{"formula": "K2YScTe4", "sg": "P2/m", "xc": "r²SCAN", "hole mass (harmonic mean over directions) [m_e]": 0.342}